compound & space group & case & method & remark & result & expt. \\
\hline
Sr3P3N7 & P2/c & - & r2SCAN & - & electronic contribution to the dielectric constant 4.26; vibrational part of the static dielectric constant 8.38; refractive index 2.06; birefringence 0.077; R (below Eg) 0.121; electronic part of the polarisability (αel) 21.9 Å³ per formula unit & - \\
Sc(0001)/monolayer SnS junction & - & - & r2SCAN+rVV10 & the sheet didn't stay whole & energy per unit area to separate the interface into unrelaxed slabs 4.958 J/m²; WF of the contact 3.718 eV; VL shift on addition of the two-dimensional layer 0.424 eV & - \\
Ca2Au3Ga2 & Cmcm, #63 & - & r2SCAN & - & net magnetic moment μ 0.00 Bohr magnetons per atom & - \\
Ta3Re & P4/mmm, #123 & - & r2SCAN & - & E_f -0.29 eV per atom & - \\
Al5NAs2Sb2 & Cm, #8 & - & MS-B86bl & - & R(589 nm) 29.92 %; index of refraction at 589 nm 3.383; k at 589 nm 0.311; index of refraction at 193 nm 1.221; k at 193 nm 2.446 & - \\
In2Ge & P-1, #2 & - & r2SCAN & - & calculated density 6.49 g/cm3; cohesive energy 2.87 eV per atom; density of states at the Fermi level 0.31 per eV per atom & - \\
KBeAcF6 & P21/m & - & r2SCAN & - & EFG tensor eigenvalue Vzz for K -0.79 ×10²¹ V/m²; electric field gradient asymmetry η at the potassium nucleus 0.66; magnitude of CQ(K) 1.15 MHz; highest K NQR frequency 0.613 MHz; EFG tensor eigenvalue Vzz for Be 0.038 ×10²¹ V/m²; electric field gradient asymmetry η at the beryllium nucleus 0.92 & - \\
KCoUN3 & P21/m & - & r2SCAN & - & electron effective mass along [010] 6.2 m_e; effective electron mass at 3° to the [101] direction 7.9 m_e & - \\
KSc4B4O2N & P-3m1 & - & r2SCAN & - & rigidity modulus 122 GPa; Young's modulus E 292 GPa & - \\
Mg4HfTa3N8 & R-3m, #166 & - & r2SCAN & - & rigidity modulus 161 GPa; Young's modulus E 390 GPa; ν 0.21; calculated density 9.15 g/cm3; hydrostatic bulk modulus 224 GPa; elastic anisotropy (universal index) 0.20 & - \\
Ca2SnO4 & I4/mmm & - & HSE06 & - & calculated minimum direct band gap 4.987 eV & Ca2SnO4 (Pbam): band gap = 5.05 eV \\
melt-quenched amorphous Hf0.64La0.36O1.15N0.45 & - & - & r2SCAN+rVV10 & a learned potential made the glass & mass density (ρ) 8.309 g/cm3; elastic modulus 113.582 GPa; mean cationic coordination number ⟨CN⟩ 6.123; bond length (mean) 2.285 Å; formation energy per atom (E_form) -3.137 eV per atom & - \\
YNiAl2 & Cmcm, #63 & - & HSE06 & - & E_f -0.72 eV per atom & - \\
C7H8OS2 & Pca21 & - & r2SCAN+rVV10 shifted to the HSE06 gap & - & RI (long-wavelength limit) 1.90; electronic contribution to the dielectric constant 3.61; index of refraction at 589 nm 1.96; optical birefringence (λ → ∞) 0.111; 589 nm birefringence 0.138; Abbe number (νd) 18 & - \\
Be2Zn3S4Se & I-4m2, #119 & +1.2% shear deformation between [100] and [001] & r2SCAN & - & lowest zone-center optical phonon frequency (negative if imaginary) 74.01 cm⁻¹; one-third of the trace of the high-frequency dielectric tensor 5.372; mean long-wavelength refractive index 2.318 & - \\
Ra2HOAt & C2/m, #12 & - & r2SCAN+SOC & - & valence-band spin splitting 0.00 meV; linear spin-splitting coefficient for holes 0.00 eV Å; spin-splitting energy ΔE (CB) 0.00 meV; spin-splitting coefficient αCB 0.00 eV Å & - \\
Ag3NbSeTe3 & R3m & - & r2SCAN & - & electron effective mass 1.10 m_e & - \\
Ti12MnAl3 & P-6m2 & j: 0.55, double counting: fixed, bands: pbesol, kelvin: 600 & PBEsol+DMFT at 600 K with J = 0.55 eV and a fixed double counting, paramagnetic & - & PM-state E_gap (DMFT) 0.0 eV; mass enhancement m*/m from DFT+DMFT 1.42; Sommerfeld constant per formula unit calculated within DMFT 67.1 mJ/(mol K²); maximum persistent local magnetic moment along one axis in the paramagnetic state (DMFT) 1.43 Bohr magnetons; largest instantaneous local magnetic moment along one axis from DMFT 2.43 Bohr magnetons & - \\
CuSeO4·H2O & P-1, #2 & at a temperature of 300 K & r2SCAN & - & percentage ratio of third-order to harmonic forces under classical thermal sampling 18 & - \\
KNaBeBr4 & P21/m, #11 & - & r2SCAN+rVV10 & - & EFG tensor eigenvalue Vzz for K -0.76 ×10²¹ V/m²; electric field gradient asymmetry η at the potassium nucleus 0.33; magnitude of CQ(K) 1.11 MHz; highest K NQR frequency 0.565 MHz; EFG tensor eigenvalue Vzz for Na 0.39 ×10²¹ V/m²; electric field gradient asymmetry η at the sodium nucleus 0.58 & - \\
Sm3GaO6 & Cmc21 & - & derived from G0W0 from HSE06 & 4f levels left out & G₀W₀ quasiparticle gap opening relative to HSE06 0.94 eV & - \\
RhPt2Sn & P4/mmm, #123 & under uniaxial strain of -1.2% in the [110] direction & HSE06 & - & calculated band gap 0.00 eV & - \\
InSbSeTe2 & R-3m, #166 & ultrathin sheet, 1-layer slab & SevenNet-l3i5+D3(BJ) (machine-learned potential) & - & cleaving energy 0.41 J/m² & - \\
CoNiTe2O2 & P4mm & +2.4% biaxial strain in the (001) plane & PBEsol+SOC & - & net magnetic moment μ 0.13 Bohr magnetons per atom & - \\
SrAl2GeO6 & C2/c, #15 & lanthanum-on-strontium substitution (La_Sr), at the chemical potential limit most favorable to the defect & r2SCAN with HSE06 band edges & further charges may be stable & formation energy with the Fermi level at midgap -0.17 eV & - \\
Cu2RuGa & P4/mmm, #123 & recoil-free γ-ray resonance absorption by ruthenium-99 & r2SCAN & - & Ru IS vs. Ru metal -0.56 mm/s; quadrupole coupling eQV_zz at the Ru site -0.69 mm/s; EFG tensor eigenvalue Vzz for Ru -8.86 ×10²¹ V/m²; electric field gradient asymmetry η at the ruthenium nucleus 0.00 & - \\
BaPr2ZnO5 & I4/mcm, #140 & at a temperature of 600 K & r2SCAN & - & phonon thermal conductivity 1.7 W/(m K); lattice contribution to thermal conductivity in the isotopically pure limit 1.7 W/(m K); lattice contribution to the thermal conductivity with 100 nm grains 1.5 W/(m K); lattice heat diffusivity 0.65 mm²/s; CV 2.64 MJ/(m³ K); specific-heat-weighted anharmonic phonon linewidth in percent of frequency 7.9 & - \\
tungsten diselenide & P-6m2, #187 & free carriers (electrons) & HSE06+SOC & - & Seebeck coefficient at 900 K and a carrier concentration of 1e+18 cm⁻³ -718 uV/K; Seebeck coefficient at 900 K and a carrier concentration of 1e+19 cm⁻³ -521 uV/K; Seebeck coefficient at 900 K and a carrier concentration of 1e+20 cm⁻³ -326 uV/K; Seebeck coefficient at 900 K and a carrier concentration of 1e+21 cm⁻³ -153 uV/K & - \\
NbNi2TeSe2 & P21/m, #11 & - & r2SCAN+rVV10 & - & 3d-projected electron count per Ni site in the occupied bands 8.8; Ni 3d-band center vs. EF (occupied states) -1.87 eV; 4d-projected electron count per Nb site in the occupied bands 4.3; Nb 4d-band center vs. EF (occupied states) -2.94 eV; 5s-projected electron count per Te site in the occupied bands 1.8; Te 5s-band center vs. EF (occupied states) -11.56 eV & - \\
In6AlAs6Bi & R3m & - & SOGGA & - & mean atomic volume 28.4 Å³/atom & - \\
Sc2TiPd3 & Cmmm & - & PBEsol & - & E_f -0.75 eV per atom & - \\
Sc4PS3 & Cmmm, #65 & - & r2SCAN & - & reflectivity at 450 nm 16 %; reflectivity at 550 nm 14 %; reflectivity at 633 nm 46 %; reflectivity at 650 nm 54 % & - \\